DFT results

formula	symmetry	theory	result
C10H26Co3N4O20P4	P-1	r²SCAN+U+rVV10	2p orbital population per C atom (occupied states) 2.8; normalized first moment of the occupied C 2p projected density of states about the VBM -5.48 eV; 3p orbital population per P atom (occupied states) 1.3; normalized first moment of the occupied P 3p projected density of states about the VBM -5.93 eV; 2p orbital population per O atom (occupied states) 5.0; normalized first moment of the occupied O 2p projected density of states about the VBM -4.12 eV
CuSn(SO4)2	P-1	r²SCAN+U	3d orbital population per Cu atom (occupied states) 9.2; normalized first moment of the occupied Cu 3d projected density of states about the VBM -3.19 eV; 5s orbital population per Sn atom (occupied states) 2.0; normalized first moment of the occupied Sn 5s projected density of states about the VBM -3.45 eV; 5p orbital population per Sn atom (occupied states) 0.8; normalized first moment of the occupied Sn 5p projected density of states about the VBM -3.81 eV